Task: estimate the r2SCAN meta-GGA result for PbOsNbLi (space group F-43m).
Answer: volume of the conventional unit cell (16 atoms) 264.2 Å³

Q: What does rev-vdW-DF2 give for MoTa2ZrS8 (space group Cm)?
A: The volume of the conventional unit cell is 472.4 Å³, the number of atoms in the cell is 24 and the volume per atom is 19.68 Å³.